r²SCAN gives tetragonal ZrNb [P4/nmm] a magnetization M of 0.0 μ_B/atom.
PBEsol predicts that tetragonal NbMn2Fe [P4/mmm] has a lowest optical phonon frequency at Γ (imaginary shown as negative) of 161.1 cm-1.
r2SCAN with HSE06 band edges predicts that F vacancy in SrTaF7 [P21/m] (site 2e at 0.65 0.25 0.05, in the growth that favours it most) (remark: further charges may be stable) has a formation energy E_f of the defect with charge +1 for a Fermi level at the top of the valence band of -5.19 eV and a formation energy E_f of the defect with charge 0 for a Fermi level at the top of the valence band of 1.24 eV.
HSE06 predicts that Y3CuSnS7 [P63] has an optical permittivity ε_opt of 6.61, an optical index n of 2.57, a birefringence magnitude of 0.008, a reflectance in the transparent region below the gap of 0.194 and an α_el of 40.0 Å³ per formula unit.
r²SCAN gives IrZn8Ga2 [C2/m] a λ_dip (reflectance) of 670 nm and a reflectivity at the dip wavelength of 59 %.
r2SCAN+rVV10 gives C2/m Ni3Sn4(100) on R-3c AlF3(10-11) a minimum atom–atom distance between film and substrate of 1.95 Å.
HSE06 predicts that monoclinic Ca2BiMnO6 [P21/c] (temperature: 300) has a fraction of the scattering of heat-carrying phonons arising from four-phonon (4ph) processes in an HSE06 Boltzmann transport calculation at room temperature of 8.5 % and a phonon mean free path at 50% cumulative lattice thermal conductivity at room temperature (BTE, HSE06) of 23.7 nm.
r²SCAN gives orthorhombic YBiO3 [Pnma] a Froehlich coupling parameter of the electron polaron of 2.36, a polaron binding energy for electrons of 140 meV, a polaron effective mass m*_p (electron) of 1.4 m₀, a Fröhlich α (holes) of 3.12, a polaronic binding energy of a hole of 187 meV and a polaron mass for holes of 2.9 m₀.
r²SCAN gives La2GaAlO6 [C2/m] a highest polar longitudinal optical phonon frequency of 705 cm-1.
PBEsol predicts that monoclinic ZnGePAs [Cc] (remark: doubtful) has an average electron effective mass of 0.06 m₀.
r2SCAN+U gives Mg6NiFeO8 [Pmmm] a spacing between the uppermost valence band and the next one of like spin of 0.84 eV.
r²SCAN predicts that monoclinic K2TlYO4 [P2/m] has a formation energy from the elements of -2.1 eV atom⁻¹.
TASK gives tetragonal BaCuPTe4 [I-4] an average electron effective mass of 1.54 m₀.
r²SCAN gives monoclinic FeTh2S5 [C2/c] a c_V(298 K) of 0.272 J/(g K).
HSE06 predicts that a B–H defect pair (B_Mg–H_i) in cubic MgO [Fm-3m] has an E_b (positive if bound) for Fermi energy at the valence band edge of 1.16 eV, an E_b (positive if bound) for Fermi energy at mid-gap of 1.16 eV and an E_b (positive if bound) for neutral defects of 5.73 eV.
r2SCAN+U+rVV10 gives monoclinic FeCr2O8(NO2) [C2/m] a principal EFG component V_zz at the Fe site of 1.57 ×10²¹ V/m², an EFG asymmetry parameter η at the Fe site of 0.10, a principal EFG component V_zz at the Cr site of 1.12 ×10²¹ V/m², an EFG asymmetry parameter η at the Cr site of 0.01, a magnitude of e²qQ/h at the Cr site of 4.08 MHz and a max. NQR freq. (Cr) of 2.04 MHz.
LAK gives a sheet of GeSb2Se4 [R3m] (1 layer) (remark: doubtful: it includes the strain energy of another functional's geometry) a formation energy from the elements of -0.1 eV atom⁻¹.
r²SCAN predicts that rhombohedral ScCu4P2 [R-3m] has a principal EFG component V_zz at the Sc site of 0.02 ×10²¹ V/m², a principal EFG component V_zz at the P site of 1.03 ×10²¹ V/m² and an EFG asymmetry parameter η at the P site of 0.00.
As measured, Na (Im-3m) has a C44 of 4.2 GPa (300 K). HSEsol predicts that bcc Na has a C44 of 6.4 GPa and a C66 of 6.4 GPa.
r2SCAN+rVV10 and r2SCAN predicts that 3R-GaSe has a Froehlich coupling parameter of the electron polaron of 0.258, a polaron binding energy for electrons of 7.9 meV, a polaron effective mass m*_p (electron) of 0.15 m₀, a Fröhlich α (holes) of 0.530, a polaronic binding energy of a hole of 16 meV and a polaron mass for holes of 0.38 m₀.
r²SCAN gives rhombohedral Hf3Ru4Al [R-3m] a mean atomic volume of 16 Å^3/atom.
r²SCAN gives orthorhombic Sr3Pd4As4 [Immm] an avg. Im ε_inter for λ from 800 to 2500 nm of 19.
r2SCAN+rVV10 predicts that R-3m LaCuO2(01-12) on P-4m2 Si3Ge(110) [diamond structure (100)] has a minimum atom–atom distance between film and substrate of 1.65 Å.
r²SCAN predicts that the (001) surface plane of monoclinic Cu3PSe3S [Cm] (terminated by half a layer of Cu over Se, from the bulk band edges) has a surface ionisation energy of 4.7 eV.
In experiments on unstrained ZnS (zinc-blende, F-43m), the band gap is 3.67 eV (298 K, direct, optical absorption). HSE06 gives 15R-ZnS (-0.8% biaxial strain in the (0001) plane) a theoretical lowest direct band-gap energy E_dir of 3.462 eV.
r2SCAN+rVV10 predicts that orthorhombic ZrSnSe3S [Pmn21] has an energy above hull (E_hull) of 74 meV per atom, an E_coh per atom of 4.43 eV atom⁻¹, a crystallographic density D_x of 5.15 g/cc and an energy of formation including the spin-orbit interaction of -0.987 eV atom⁻¹.
r2SCAN+rVV10 gives the (1-10) surface plane of triclinic C12H10Cl3N2Sb [P-1] (terminated by H over Cl) an outward relaxation of surface H atoms relative to the slab center of 0.21 Å.
r2SCAN+U+rVV10 gives Rb2NaNiCl6 [P-3m1] a magnetization M of 0.1 μ_B/atom.
r²SCAN predicts that orthorhombic LuCoGe [Pnma] has a B_0 of 108 GPa.
r²SCAN predicts that monoclinic RbCoMnSe3 [P21/m] has a Drude plasma energy ħΩ_p of 0.56 eV, a root-mean-square Fermi velocity of 1.39 ×10⁵ m/s, a λ × ρ_0 of 245 ×10⁻¹⁶ Ω m², a ħω_p,min of 0.20 eV, a max. plasma freq. of 0.87 eV and a product of resistivity and electron mean free path along the most favourable axis of 111 ×10⁻¹⁶ Ω m².
Experimentally, unstrained SrO2 (I4/mmm) has a density of 4.78 g/cm³. PBEsol gives orthorhombic SrO2 [Pnma] (+1.5% biaxial strain in the (010) plane) a lattice parameter a of 8.266 Å, a unit-cell parameter b of 4.827 Å, a unit-cell parameter c of 5.230 Å, a crystallographic density D_x of 3.808 g/cc, a mean NN distance of 1.834 Å and a shortest bond length from Sr to its first coordination sphere of 2.524 Å.
r2SCAN+rVV10 predicts that orthorhombic K3AuTe [Cmcm] has a principal EFG component V_zz at the Te site of -2.48 ×10²¹ V/m² and an EFG asymmetry parameter η at the Te site of 0.29.